Calculations on rhombohedral PtSi2Zr in R-3m with HSEsol yield a volume per atom of 15.9 Å3/atom.